Calculated properties

compound	method	remark	result
Cr(110) on an anatase-structured TiO2(001) substrate	r2SCAN+rVV10	this method failed a lab check: a work of adhesion's change between two substrates	ideal work of separation 2.20 J/m2; adhesion work (no more than twice the surface energy of the metal) 2.20 J/m2; contact angle 107 deg
Fd-3m Mg2GeO4(111) on P-3m1 Ba5Nb4O15(0001)	r2SCAN+rVV10	-	ideal work of separation 2.40 J/m2; minimum distance across the interface d_min 1.92 Å; interfacial dipole energy 0.154 eV
hexagonal Si3N4(11-20)/HgCdO2(010)	r2SCAN+rVV10	-	ideal work of separation 2.93 J/m2; minimum distance across the interface d_min 1.59 Å; interfacial dipole energy 1.92 eV
XeF3(11-1)/Ba2SnO4(001)	r2SCAN+rVV10	-	ideal work of separation 0.747 J/m2; minimum distance across the interface d_min 2.36 Å; interfacial dipole energy 2.57 eV
Pt(100)/Ta3N5(023)	r2SCAN+rVV10	this method failed a lab check: work of separation	ideal work of separation 2.49 J/m2
P-31m BaSb2O6(10-12) on Fm-3m BaO(100)	r2SCAN+rVV10	-	ideal work of separation 1.10 J/m2; minimum distance across the interface d_min 1.98 Å; interfacial dipole energy 2.36 eV
AlInAs2(001) [zincblende (100)]/PrOCl(001)	r2SCAN+rVV10	-	ideal work of separation 0.54 J/m2; minimum distance across the interface d_min 2.89 Å; interfacial dipole energy -0.11 eV
I4/mmm Mn3Ga(001) on P6/mmm NbB2(0001)	r2SCAN+rVV10	-	ideal work of separation 4.92 J/m2; minimum distance across the interface d_min 2.15 Å; work function difference (Mn3Ga minus NbB2) -2.06 eV
TiAl(101) on a corundum-structured Al2O3(0001) substrate	r2SCAN+rVV10	this method failed a lab check: a work of adhesion's change between two substrates	ideal work of separation 1.52 J/m2; adhesion work (no more than twice the surface energy of the metal) 1.52 J/m2; contact angle 105 deg
SrMg2As2(0001)/Te2SO7(110)	r2SCAN+rVV10	-	ideal work of separation 0.956 J/m2; minimum distance across the interface d_min 1.94 Å; interfacial dipole energy -1.44 eV
HfC(100)/NaTmS2(0001)	r2SCAN+rVV10	this method failed a lab check: work of separation	ideal work of separation 0.49 J/m2
rhombohedral GeTe(11-20)/AlInAs2(001) [zincblende (100)]	r2SCAN+rVV10	-	ideal work of separation 0.94 J/m2; minimum distance across the interface d_min 2.46 Å; interfacial dipole energy 0.32 eV
P2/c YTaO4(001) on P63mc ZnO(11-20)	r2SCAN+rVV10	-	ideal work of separation 2.05 J/m2; minimum distance across the interface d_min 1.93 Å; interfacial dipole energy 1.04 eV
Ru(0001)/Sr2NI(10-14), coincidence cell 2	r2SCAN+rVV10	this method failed a lab check: work of separation	ideal work of separation 1.37 J/m2
VN(100)/Sb2Te3(0001)	r2SCAN+rVV10	this method failed a lab check: work of separation	ideal work of separation 0.52 J/m2
GaSb(110)/AgAlTe2(110)	r2SCAN+rVV10	-	work of separation W_sep 1.02 J/m2; closest atomic contact across the interface 2.65 Å; dipole at the interface -0.06 eV